TiNbCo₆ (P4/mmm) by PET-OMat-S (machine-learned potential) -> unit cell volume 94.07 Å³, number of atoms in the cell 8
Al₂PSb (P-4m2) by PET-OMAD-S (machine-learned potential) -> unit cell volume 97.73 Å³, number of formula units Z 1, volume per atom 24.43 Å³
ordered Ge₀.₇₅Si₀.₂₅O₂ (Pmmm) by PET-OMAD-S (machine-learned potential) -> unit cell volume 108.3 Å³, number of atoms in the cell 12
Lu₂WO₆ (P4₂/mnm) by HSE06 hybrid DFT -> unit cell volume 233.6 Å³, number of formula units Z 2
BaScSnSe (Cmcm) by r2SCAN meta-GGA -> unit cell volume 473.3 Å³, number of formula units Z 4
LiCo2CrO4 (P-1) by r2SCAN+U -> unit cell volume 147.0 Å³, number of formula units Z 2, volume per atom 9.190 Å³
Ba₂BeSiO₂N₂ (C2) by r2SCAN+rVV10 -> unit cell volume 450.6 Å³, number of formula units Z 4
LaCuAs (P-6m2) by MS-B86bl -> unit cell volume 64.19 Å³, number of atoms in the cell 3, volume per atom 21.40 Å³
Ba₄La₄SbAs₃ (Amm2) by HSEsol -> unit cell volume 808.4 Å³, number of formula units Z 2
Y2Te3 (C2/m) by r2SCAN+D4 -> unit cell volume 1746 Å³, number of formula units Z 10, volume per atom 34.92 Å³
Zr₄MoN₄ (I4/m) by r2SCAN meta-GGA -> unit cell volume 229.3 Å³, number of atoms in the cell 18
BaCaGe₂O₆ (Fm-3m) by r2SCAN meta-GGA -> unit cell volume (40 atoms) 449.7 Å³
K₆AgBr₅ (C2/m) by r2SCAN+rVV10 -> unit cell volume (24 atoms) 858.0 Å³, volume per atom 35.75 Å³
Ta₆W₅Al (Immm) by DFT (PBEsol) -> unit cell volume 396.7 Å³, number of atoms in the cell 24
V16Cd8C11 (R-3m) by DFT (PBEsol) -> unit cell volume (hexagonal axes) 1262 Å³, number of formula units Z 3
TiCoGe₂Si₂ (R3m) by DFT (PBE) -> unit cell volume (hexagonal axes, 18 atoms) 281.8 Å³
Ag₂NaInI₄ (P2/m) by PET-MAD-S 1.6 (machine-learned potential) -> unit cell volume 265.5 Å³, number of formula units Z 1
ZnIn2SnN4 (I-4) by DFT (PBEsol) -> unit cell volume (Z = 2) 230.6 Å³, volume per atom 14.41 Å³
La₄Fe₃IrSi₄ (P-4m2) by r2SCAN meta-GGA -> unit cell volume (Z = 1) 248.6 Å³
LaScBiAlO₆ (R3) by DFT-LDA -> unit cell volume (hexagonal axes, 30 atoms) 380.0 Å³
As₃AlN₃P (P3m1) by SOGGA -> unit cell volume (Z = 1) 131.7 Å³, volume per atom 16.46 Å³
Sr₃Pd₃Ga (C2/m) by r2SCAN meta-GGA -> unit cell volume 717.1 Å³, number of formula units Z 4
Mg₂Te₃O₈ (C2/c) by r2SCAN meta-GGA -> unit cell volume 755.6 Å³, number of formula units Z 4
Li₂IrBr₆ (P-31m) by r2SCAN+D3(BJ) -> unit cell volume (Z = 1) 221.6 Å³
ScAlO₃ (Imma) by DFT (PBEsol) -> unit cell volume (20 atoms) 190.6 Å³
Sc2TaNbO8 (P2) by RPBE -> unit cell volume 146.1 Å³, number of atoms in the cell 12
Ca₂NiPt₄Sb₃ (P-4m2) by r2SCAN meta-GGA -> unit cell volume (10 atoms) 211.2 Å³, volume per atom 21.12 Å³
Y₂Pt₂O₇ (Pnma) by HSE06 hybrid DFT -> unit cell volume 522.3 Å³, number of atoms in the cell 44, volume per atom 11.87 Å³
In4GaAl3As8 (P-4m2) by PET-OMat-S (machine-learned potential) -> unit cell volume 423.1 Å³, number of formula units Z 1, volume per atom 26.45 Å³
SnGe₃O₈ (R-3) by HISS -> unit cell volume (hexagonal axes) 321.6 Å³, number of formula units Z 3
Li₆AgSi₂ (P-3m1) by r2SCAN meta-GGA -> unit cell volume 133.3 Å³, number of formula units Z 1
hcp La by DFT (PBEsol) -> unit cell volume 69.07 Å³, number of atoms in the cell 2, volume per atom 34.54 Å³